First-principles data

formula & symmetry & functional & electronic heat capacity coefficient γ [mJ/(mol K²)] \\
\hline
TiAg2Ga & P63/mmc & PBEsol+DMFT & 9.196 \\